La3Cu3Si [C2/m] / r2SCAN / energy above the convex hull: 55 meV/atom / cohesive energy: 4.36 eV per atom / N(EF): 0.66 per eV per atom / band-structure Sommerfeld coefficient γ_band: 10.85 mJ/(mol K²) / crystallographic density Dx: 6.33 g/cm³
Sc4Ti2Si3C3 [C2/c] / r2SCAN / energy above the convex hull: 83 meV/atom / cohesive energy: 5.97 eV per atom / N(EF): 0.52 per eV per atom / band-structure Sommerfeld coefficient γ_band: 14.6 mJ/(mol K²) / crystallographic density Dx: 3.63 g/cm³
CoCuAl [I4mm], +1.5% uniaxial strain along [100] / PBEsol+DMFT / γel: 4.002 mJ/(mol K²)
LiCaBi [Pnma] / r2SCAN+rVV10 / heat capacity Cv at 50 K: 26.1 J/(mol K) / heat capacity Cv at 100 K: 46.5 J/(mol K) / heat capacity Cv at 200 K: 63.9 J/(mol K) / heat capacity Cv at 298 K: 69.3 J/(mol K) / heat capacity Cv at 600 K: 73.5 J/(mol K) / heat capacity Cv at 1000 K: 74.4 J/(mol K)